First-principles data

[HSE06] TbN [Fm-3m], holes: (S²σ/τ)_max at T = 600 K subject to abs(S) ≥ 100 μV/K = 39 ×10¹⁰ W/(m K² s)
[r²SCAN with spin–orbit coupling] SrHBr [P4/nmm], holes: (S²σ/τ)_max at T = 300 K subject to abs(S) ≥ 100 μV/K = 5.2 ×10¹⁰ W/(m K² s)
[r²SCAN with spin–orbit coupling] ZrBa5N4F2 [Amm2], holes (remark: The undoped crystal's own electrons and holes change the coefficient by 10 μV/K or more up to 10¹⁸ per cm³ at 900 K, and the second set's often at heavier doping and lower temperature too. Those values hang on the gap, and on giving electrons and holes the same relaxation time. r2SCAN usually makes a gap too narrow. HSE06 gives these bands a gap of 1.81 eV): (S²σ/τ)_max at T = 300 K subject to abs(S) ≥ 100 μV/K = 8.5 ×10¹⁰ W/(m K² s)
[HSE06 with spin–orbit coupling] Al4SrO7 [Pmn21], holes (remark: The holes are so heavy that they may hop rather than move in bands, which the calculation assumes): peak thermoelectric power factor per relaxation time at 300 K = 6.8 ×10¹⁰ W/(m K² s), peak thermoelectric power factor per relaxation time at 600 K = 8.7 ×10¹⁰ W/(m K² s), peak thermoelectric power factor per relaxation time at 900 K = 9.4 ×10¹⁰ W/(m K² s)
[r²SCAN with spin–orbit coupling] Cu2BaGeS4 [P3121], holes: peak thermoelectric power factor per relaxation time at 300 K = 4.6 ×10¹⁰ W/(m K² s), peak thermoelectric power factor per relaxation time at 600 K = 10 ×10¹⁰ W/(m K² s), peak thermoelectric power factor per relaxation time at 900 K = 14 ×10¹⁰ W/(m K² s)
[HSE06 with spin–orbit coupling] talc (Mg3Si4O12H2) [P-1], holes (remark: The holes are so heavy that they may hop rather than move in bands, which the calculation assumes): peak thermoelectric power factor per relaxation time at 300 K = 12 ×10¹⁰ W/(m K² s), peak thermoelectric power factor per relaxation time at 600 K = 20 ×10¹⁰ W/(m K² s), peak thermoelectric power factor per relaxation time at 900 K = 24 ×10¹⁰ W/(m K² s)
[HSE06 with spin–orbit coupling] Rh4GaLiO8 [F-43m], holes: peak thermoelectric power factor per relaxation time at 300 K = 22 ×10¹⁰ W/(m K² s), peak thermoelectric power factor per relaxation time at 600 K = 29 ×10¹⁰ W/(m K² s), peak thermoelectric power factor per relaxation time at 900 K = 27 ×10¹⁰ W/(m K² s)
[HSE06 with spin–orbit coupling] ScSbO4 [Cmmm], holes: peak thermoelectric power factor per relaxation time at 300 K = 5.2 ×10¹⁰ W/(m K² s), peak thermoelectric power factor per relaxation time at 600 K = 14 ×10¹⁰ W/(m K² s), peak thermoelectric power factor per relaxation time at 900 K = 26 ×10¹⁰ W/(m K² s)
[r²SCAN with spin–orbit coupling] Ca2TeO5 [C2/c], conduction electrons: peak thermoelectric power factor per relaxation time at 300 K = 3.0 ×10¹⁰ W/(m K² s), peak thermoelectric power factor per relaxation time at 600 K = 8.1 ×10¹⁰ W/(m K² s), peak thermoelectric power factor per relaxation time at 900 K = 14 ×10¹⁰ W/(m K² s)
[HSE06 with spin–orbit coupling] Bi2Ba2S5 [C2/m], holes: peak thermoelectric power factor per relaxation time at 300 K = 26 ×10¹⁰ W/(m K² s), peak thermoelectric power factor per relaxation time at 600 K = 62 ×10¹⁰ W/(m K² s), peak thermoelectric power factor per relaxation time at 900 K = 89 ×10¹⁰ W/(m K² s)
[HSE06 with spin–orbit coupling] InAgF4 [P21/c], holes: peak thermoelectric power factor per relaxation time at 300 K = 8.6 ×10¹⁰ W/(m K² s), peak thermoelectric power factor per relaxation time at 600 K = 13 ×10¹⁰ W/(m K² s), peak thermoelectric power factor per relaxation time at 900 K = 14 ×10¹⁰ W/(m K² s)
[r²SCAN with spin–orbit coupling] Al4SrSb2O12 [I4/m], conduction electrons: peak thermoelectric power factor per relaxation time at 300 K = 2.7 ×10¹⁰ W/(m K² s), peak thermoelectric power factor per relaxation time at 600 K = 7.4 ×10¹⁰ W/(m K² s), peak thermoelectric power factor per relaxation time at 900 K = 13 ×10¹⁰ W/(m K² s)
[HSE06 with spin–orbit coupling] wolframite-type TaGaO4 [P2/c], conduction electrons: (S²σ/τ)_max at T = 300 K subject to abs(S) ≥ 100 μV/K = 9.3 ×10¹⁰ W/(m K² s)
[r²SCAN with spin–orbit coupling] Sr2BN2F [Pnma], holes: peak thermoelectric power factor per relaxation time at 300 K = 5.1 ×10¹⁰ W/(m K² s), peak thermoelectric power factor per relaxation time at 600 K = 11 ×10¹⁰ W/(m K² s), peak thermoelectric power factor per relaxation time at 900 K = 14 ×10¹⁰ W/(m K² s)
[r²SCAN with spin–orbit coupling] Mg2OSe [Pmmn], holes: peak thermoelectric power factor per relaxation time at 300 K = 22 ×10¹⁰ W/(m K² s), peak thermoelectric power factor per relaxation time at 600 K = 38 ×10¹⁰ W/(m K² s), peak thermoelectric power factor per relaxation time at 900 K = 49 ×10¹⁰ W/(m K² s)
[HSE06] γ-DyH3, conduction electrons: peak thermoelectric power factor per relaxation time at 300 K = 2.7 ×10¹⁰ W/(m K² s), peak thermoelectric power factor per relaxation time at 600 K = 7.5 ×10¹⁰ W/(m K² s), peak thermoelectric power factor per relaxation time at 900 K = 13 ×10¹⁰ W/(m K² s)
[HSE06 with spin–orbit coupling] Al4CaBaO8 [Imm2], conduction electrons: peak thermoelectric power factor per relaxation time at 300 K = 2.6 ×10¹⁰ W/(m K² s), peak thermoelectric power factor per relaxation time at 600 K = 7.4 ×10¹⁰ W/(m K² s), peak thermoelectric power factor per relaxation time at 900 K = 13 ×10¹⁰ W/(m K² s)
[HSE06 with spin–orbit coupling] CdCu2GeSe2S2 [C2], holes: peak thermoelectric power factor per relaxation time at 300 K = 13 ×10¹⁰ W/(m K² s), peak thermoelectric power factor per relaxation time at 600 K = 41 ×10¹⁰ W/(m K² s), peak thermoelectric power factor per relaxation time at 900 K = 71 ×10¹⁰ W/(m K² s)
[r²SCAN with spin–orbit coupling] AgC3N2H6S [P-1], holes: peak thermoelectric power factor per relaxation time at 300 K = 9.0 ×10¹⁰ W/(m K² s), peak thermoelectric power factor per relaxation time at 600 K = 16 ×10¹⁰ W/(m K² s), peak thermoelectric power factor per relaxation time at 900 K = 20 ×10¹⁰ W/(m K² s)
[HSE06 with spin–orbit coupling] CaSr3F8 [I4/mmm], holes: peak thermoelectric power factor per relaxation time at 300 K = 40 ×10¹⁰ W/(m K² s), peak thermoelectric power factor per relaxation time at 600 K = 51 ×10¹⁰ W/(m K² s), peak thermoelectric power factor per relaxation time at 900 K = 52 ×10¹⁰ W/(m K² s)
[HSE06 with spin–orbit coupling] InScSe3 [Cmc21], conduction electrons: peak thermoelectric power factor per relaxation time at 300 K = 13 ×10¹⁰ W/(m K² s), peak thermoelectric power factor per relaxation time at 600 K = 26 ×10¹⁰ W/(m K² s), peak thermoelectric power factor per relaxation time at 900 K = 38 ×10¹⁰ W/(m K² s)
[HSE06 with spin–orbit coupling] AlAgSiTe4 [I-4], holes: peak thermoelectric power factor per relaxation time at 300 K = 10 ×10¹⁰ W/(m K² s), peak thermoelectric power factor per relaxation time at 600 K = 30 ×10¹⁰ W/(m K² s), peak thermoelectric power factor per relaxation time at 900 K = 44 ×10¹⁰ W/(m K² s)
[HSE06 with spin–orbit coupling] chalcopyrite SnBeAs2, holes: (S²σ/τ)_max at T = 300 K subject to abs(S) ≥ 100 μV/K = 6.0 ×10¹⁰ W/(m K² s), (S²σ/τ)_max at T = 600 K subject to abs(S) ≥ 100 μV/K = 22 ×10¹⁰ W/(m K² s), (S²σ/τ)_max at T = 900 K subject to abs(S) ≥ 100 μV/K = 52 ×10¹⁰ W/(m K² s)
[r²SCAN with spin–orbit coupling] gamma-MnP4, conduction electrons (remark: The undoped crystal's own electrons and holes change the coefficient by 10 μV/K or more up to 10¹⁸ per cm³ at 600 K and up to 10²⁰ at 900 K, and the second set's often at heavier doping and lower temperature too. Those values, of which some even have their sign reversed, hang on the gap, and on giving electrons and holes the same relaxation time. r2SCAN usually makes a gap too narrow. HSE06 gives these bands a gap of 1.70 eV): peak thermoelectric power factor per relaxation time at 300 K = 18 ×10¹⁰ W/(m K² s), peak thermoelectric power factor per relaxation time at 600 K = 19 ×10¹⁰ W/(m K² s), peak thermoelectric power factor per relaxation time at 900 K = 20 ×10¹⁰ W/(m K² s)